{"formula": "MgScZrS4", "sg": "Imma", "xc": "r²SCAN", "ε_1 at 633 nm": 4.5, "optical dielectric constant (imaginary part, 633 nm)": 0.32}
{"formula": "alpha-polonium", "xc": "r2SCAN+rVV10", "ε_1 at 633 nm": -30, "optical dielectric constant (imaginary part, 633 nm)": 1.7}
{"formula": "Ba2BiSe4", "sg": "Pbam", "xc": "r2SCAN+rVV10", "ε_1 at 633 nm": 6.3, "optical dielectric constant (imaginary part, 633 nm)": 1.1}
{"formula": "LaScCu2Ga2", "sg": "P-3m1", "xc": "r²SCAN", "ε_1 at 633 nm": -0.32, "optical dielectric constant (imaginary part, 633 nm)": 17}
{"formula": "ordered ZnGa0.8Al0.2", "sg": "Pmmn", "xc": "r²SCAN", "ε_1 at 633 nm": -44, "optical dielectric constant (imaginary part, 633 nm)": 30}
{"formula": "La2IrZn3", "sg": "Cm", "xc": "r²SCAN", "ε_1 at 633 nm": -5.3, "optical dielectric constant (imaginary part, 633 nm)": 18}
{"formula": "BaBe13", "sg": "Fm-3c", "xc": "r²SCAN", "ε_1 at 633 nm": 1.4, "optical dielectric constant (imaginary part, 633 nm)": 17}
{"formula": "Y2Cu3AuAl4", "sg": "P-4m2", "xc": "r²SCAN", "ε_1 at 633 nm": -8.2, "optical dielectric constant (imaginary part, 633 nm)": 8.5}
{"formula": "Ba4InI2Br", "sg": "P2/m", "xc": "r2SCAN+rVV10", "ε_1 at 633 nm": 1.1, "optical dielectric constant (imaginary part, 633 nm)": 4.6}
{"formula": "La3Ni4Ge2", "sg": "C2/m", "xc": "r²SCAN", "ε_1 at 633 nm": -5.8, "optical dielectric constant (imaginary part, 633 nm)": 17}
{"formula": "Ca2MgCu4Ge3", "sg": "P-4m2", "xc": "r²SCAN", "ε_1 at 633 nm": -7.2, "optical dielectric constant (imaginary part, 633 nm)": 10}
{"formula": "CuScGeTe3", "sg": "Cmcm", "xc": "r2SCAN+rVV10", "ε_1 at 633 nm": 19, "optical dielectric constant (imaginary part, 633 nm)": 23}